self-consistent phonons (a learned potential corrected by r2SCAN, on DFT's structure as the potential relaxed it when warm) predicts that KCdSb (P63/mmc) (temperature: 600) has a lowest static phonon frequency in the supercell at 600 K (SCPH, r2SCAN-corrected potential) of 21 cm^-1, a SCPH static frequency of the lowest cell-doubling phonon at 600 K with an r2SCAN-corrected MLIP of 21 cm^-1, a lowest static optical phonon frequency at Γ (SCPH, r²SCAN-corrected potential, 600 K) of 31 cm^-1, an anharmonicity measure σ at 600 K from SCPH with an r2SCAN-corrected potential of 0.36, a SCPH phonon free energy at 600 K using a machine-learned potential corrected to r2SCAN of -246.9 meV/atom and a vibrational entropy at 600 K by SCPH in a potential corrected to r2SCAN of 194.1 J/(mol K).